Computed values

| compound | symmetry | theory | theoretical energy difference ΔE (absorption onset minus band gap) [eV] | absorption threshold for vertical transitions at α = 10 μm⁻¹ [eV] | direct contribution to the absorption coefficient at 589 nm [per μm] | limiting efficiency of a 0.5-micrometre-thick solar cell based on the direct absorption spectrum [%] |
|---|---|---|---|---|---|---|
| trigonal Y2GeBr2 | P-3m1 | r²SCAN+rVV10 shifted to the HSE06 gap | 0.48 | 1.04 | 33 | 10.3 |
| monoclinic MgFeGa4O8 | Cm | r²SCAN+U shifted to the HSE06 gap | 2.67 | 4.75 | 0.13 | 2.9 |
| triclinic Mn5O9F | P1 | r²SCAN+U+rVV10 shifted to the HSE06 gap | 0.13 | 2.90 | 0.00 | 14.9 |
| AgCrBr4 | P2/m | r²SCAN+U+rVV10 shifted to the HSE06 gap | 0.28 | 2.02 | 20 | 19.3 |
| rhombohedral copper chromium diselenide | R3m | r²SCAN shifted to the HSE06 gap | 0.75 | 1.81 | 20 | 13.2 |
| CsPbAs | R3m | r²SCAN+rVV10 shifted to the HSE06 gap | 0.19 | 1.67 | 18 | 21.9 |
| rhombohedral NaBi2US6 | R3 | r²SCAN+rVV10 shifted to the HSE06 gap | 0.57 | 2.86 | 0.00 | 10.2 |
| tetragonal CaAl2Te4 | P4/nbm | r²SCAN+rVV10 shifted to the HSE06 gap | 0.84 | 3.29 | 0.079 | 7.1 |
| In5Se5Br | Pmn21 | r²SCAN+rVV10 shifted to the HSE06 gap | 0.14 | 2.41 | 4.7 | 27.9 |
| tetragonal Tl2MnSiSe4 | I-42m | r²SCAN+rVV10 shifted to the HSE06 gap | 0.54 | 2.54 | 4.1 | 19.6 |
| orthorhombic Li4Ba2SrP4 | Immm | r²SCAN shifted to the HSE06 gap | 0.69 | 2.93 | 5.1 | 17.9 |
| monoclinic UFeH6 | C2/m | r²SCAN shifted to the HSE06 gap | 0.08 | 2.99 | 0.00 | 12.8 |
| orthorhombic MnTi2SbO8 | Cmmm | r²SCAN+U shifted to the HSE06 gap | 0.20 | 3.70 | 0.00 | 3.6 |
| Rb2CaZrSe4 | P2/m | r²SCAN+rVV10 shifted to the HSE06 gap | 0.22 | 2.89 | 2.4 | 22.9 |
| monoclinic Sr3LaMn2W2O12 | P2_1 | r²SCAN+U shifted to the HSE06 gap | 1.50 | 4.01 | 1.3 | 5.8 |
| monoclinic Tl2F3 | C2/m | r²SCAN shifted to the HSE06 gap | 0.52 | 3.36 | 0.00 | 4.9 |